r²SCAN+rVV10 gives Ca₂AgO₂Cl₂ in I4/mmm a unit cell volume (14 atoms) of 244.3 Å³ and a volume per atom of 17.45 Å³.
rev-vdW-DF2 predicts that ZrOTe in P6₃mc has a volume of the unit cell of 118.0 Å³, a number of atoms in the cell of 6 and a volume per atom of 19.66 Å³.
r²SCAN+rVV10 gives ZnTeMoO₆ in P2₁2₁2 a cell volume (18 atoms) of 231.8 Å³ and a volume per atom of 12.88 Å³.
PET-OMAD-S (machine-learned potential) gives SnPbTe₂ in P4/mmm a cell volume V of 129.2 Å³ and a number of atoms in the cell of 4.
r²SCAN+U gives Ti₇V₁₆WO₃₂ in I4̄2m a volume of the conventional unit cell of 1247 Å³ and a number of formula units Z of 2.
HSE06 gives Ba₈In₈O₁₉ in Cm a cell volume (Z = 2) of 1212 Å³ and a volume per atom of 17.31 Å³.
SOGGA gives SiSn in Pmm2 a cell volume V of 212.1 Å³ and a number of formula units Z of 4.
PBE gives NbCoNiAl in P4mm a unit cell volume (4 atoms) of 52.03 Å³ and a volume per atom of 13.01 Å³.
MACE-MPA-0 (machine-learned potential) gives xenotime YPO₄ a conventional cell volume (Z = 4) of 297.0 Å³ and a volume per atom of 12.37 Å³.
SevenNet-0+D3(BJ) (machine-learned potential) predicts that InAlSb₂ in R3m has a unit cell volume (hexagonal axes) of 383.7 Å³, a number of formula units Z of 3 and a volume per atom of 31.97 Å³.
r2SCAN predicts that SrZnSb₂ in Imm2 has a volume of the unit cell of 450.7 Å³ and a number of atoms in the cell of 16.
HSE06+D3 predicts that Li₃(NH₂)₂Br in Immm has a unit cell volume (20 atoms) of 210.8 Å³.
AM05 predicts that Heusler ZrCu₂Al in Fm3̄m has a volume of the conventional unit cell of 235.2 Å³, a number of atoms in the cell of 16 and a volume per atom of 14.70 Å³.
PBE+D3(BJ) gives AlBNSb in Pmm2 a unit cell volume (Z = 1) of 57.09 Å³.
optB86b-vdW gives InSn in P63/mmc a unit cell volume (4 atoms) of 116.8 Å³.
MACE-MPA-0 (machine-learned potential) predicts that ScLaO₃ in C2/c has a unit cell volume of 542.5 Å³ and a number of atoms in the cell of 40.